I4/mmm Pa(110) on R-3 CrI3(0001) by r2SCAN+rVV10 with HSE06 band edges (remark: this method failed a lab check: a barrier's change between two metals on one substrate) -> n-type Schottky barrier 0.71 eV, p-type Schottky barrier 0.77 eV
InAl2Sb3 in Cc by r2SCAN+rVV10 -> specific heat at constant volume at 298 K 0.260 J g⁻¹ K⁻¹
C7H8ClNOZn in P212121 by r2SCAN+rVV10 -> Cl-site Vzz 12.0 ×10²¹ V/m², EFG asymmetry (Cl) 0.18, absolute value of eQV_zz/h at the chlorine nucleus 23.7 MHz, highest-frequency Cl NQR line 11.9 MHz
orthorhombic BAsO3 in Pna21, no. 33 by HSE -> computed band gap 6.30 eV
monoclinic AlPuNa2H8 in P2/m, no. 10 by r²SCAN -> E_form -0.30 eV/atom
TmFePd6 in P4/mmm by r²SCAN -> bulk elastic modulus 163 GPa
barium zirconate–lanthanum lutetium oxide heterointerface grown on LaInO3(001) by a dielectric-dependent hybrid + spin-orbit coupling -> valence band lineup (BaZrO3 measured from LaLuO3) -0.805 eV, computed energy gap of BaZrO3 5.265 eV, computed energy gap of LaLuO3 6.608 eV
amorphous Si15Sb9Te76 by r2SCAN with HSE06's shift (remark: a learned potential made the glass) -> refractive index at 1550 nm 3.988
rhombohedral Pd3Ca2P in R-3m, no. 166 by r²SCAN -> unscreened Drude ħω_p 4.76 eV, minimum unscreened plasma energy over polarizations 4.08 eV, lowest plasmon excitation energy 11.14 eV, −ε1/ε2 at 633 nm 0.58, fraction of incident sunlight absorbed by an opaque specimen 37 %, luminous transmittance T_lum for a 10 nm thin film 39 %
monoclinic Sc3SrTe6(10-1) in C2/m, no. 12 by GGA-PBEsol -> surface energy σ 0.40 J/m²
hexagonal BaGaBO3F2 in P63/m, no. 176, at 600 K by r²SCAN -> lattice thermal conductivity κL in the a direction 1.4 W/m·K, κL along b 1.4 W/m·K, lattice thermal conductivity along the c axis 1.3 W/m·K
trigonal Sn3Pb3S2Se4 in P-3m1, no. 164, +2.25% uniaxial strain along [1-100] by r²SCAN -> lowest optical phonon frequency at Γ (imaginary shown as negative) -59.38 cm⁻¹